Simulation summary

In experiments on the interface of Ge with GaP, the valence band offset is 0.8 eV (Ge's edge is the higher, (110) face, amorphous Ge on GaP(110), photoemission). At the r2SCAN+rVV10 level, the cubic gallium phosphide (110)/cubic germanium(110) heterojunction shows a valence band offset (GaP relative to Ge) of -1.03 eV.
As measured, the interface of GaN with Al2O3 has a valence band offset of 1.2 eV (in size, film, ALD Al2O3, XPS) and a conduction band offset of 2.2 eV (Al2O3's edge is the higher, (0001) face, GaN (0001) surface, photoemission). At the r2SCAN+rVV10 with HSE06 band edges level, the hexagonal gallium nitride (10-10)/rhombohedral alumina(01-12) heterojunction shows a valence band offset (GaN relative to Al2O3) of 2.00 eV and a conduction band offset (GaN relative to Al2O3) of -2.99 eV.
According to r2SCAN+rVV10 with HSE06 band edges, the rhombohedral zirconium dichloride (0001)/cubic barium sulfide (100) heterojunction has a valence band offset (ZrCl2 relative to BaS) of 0.505 eV and a conduction band offset (ZrCl2 relative to BaS) of -1.19 eV.
At the r2SCAN+rVV10 with HSE06 band edges level, the hexagonal molybdenum diselenide (0001)/tetragonal terbium oxytelluride (101) heterojunction (remark: 4f levels left out) shows a valence band offset (MoSe2 relative to Tb2O2Te) of -0.98 eV and a conduction band offset (MoSe2 relative to Tb2O2Te) of -1.34 eV.
According to r2SCAN+rVV10 with HSE06 band edges, Pm-3m SrTiO3(110) on F-43m CdTe(110) has a valence band offset (SrTiO3 relative to CdTe) of -2.30 eV and a conduction band offset (SrTiO3 relative to CdTe) of -0.259 eV.
At the r2SCAN+rVV10 with HSE06 band edges level, the wurtz-stannite AgCd2GaS4(010)/rhombohedral TlErS2(0001) heterojunction (remark: 4f levels left out) shows a valence band offset (AgCd2GaS4 relative to TlErS2) of -1.29 eV and a conduction band offset (AgCd2GaS4 relative to TlErS2) of -0.87 eV.
At the r2SCAN+rVV10 with HSE06 band edges level, the tetragonal copper aluminum diselenide (110)/cubic aluminum arsenide (110) heterojunction shows a valence band offset (CuAlSe2 relative to AlAs) of -0.219 eV and a conduction band offset (CuAlSe2 relative to AlAs) of 0.110 eV.
According to r2SCAN+rVV10 with HSE06 band edges, R-3 TiNb3O6(10-11) on I4/mcm Ba3SiO5(112) has a valence band offset (TiNb3O6 relative to Ba3SiO5) of 1.53 eV and a conduction band offset (TiNb3O6 relative to Ba3SiO5) of -2.06 eV.